First-principles data

compound; symmetry; method; remark; result; measured
Bi2Te2O5(TeO3)2; P21/c; HSE06; -; "optical dielectric constant 4.73; refractive index 2.17; birefringence magnitude 0.066; below-bandgap Fresnel reflectance 0.137; high-frequency polarizability α∞ 35.2 Å³ per formula unit"; Bi2Te2O5(TeO3)2 (chekhovichite, P21): refractive index 2.5 (at 589 nm, middle principal value)
C22H24Eu2O16; P-1; r2SCAN+rVV10; -; bulk modulus 30 GPa; -
PtHg2; P4/mmm; r²SCAN; -; "11 component of the elastic stiffness tensor in Voigt notation 154 GPa; 12 component of the elastic stiffness tensor in Voigt notation 42.9 GPa; 13 component of the elastic stiffness tensor in Voigt notation 82.2 GPa; 33 component of the elastic stiffness tensor in Voigt notation 207 GPa; 44 component of the elastic stiffness tensor in Voigt notation 29.1 GPa; 66 component of the elastic stiffness tensor in Voigt notation 9.8 GPa"; -
AuCa4Ir; C2/c, #15; r²SCAN; metallic, and in good metals electrons carry most of the heat; "ratio of bulk modulus to shear modulus 3.00; compressional wave velocity 3.15 km/s; transverse speed of sound 1.51 km/s; average sound velocity 1.70 km/s; ΘD 167 K; minimum phonon thermal conductivity 0.37 W/(m·K)"; -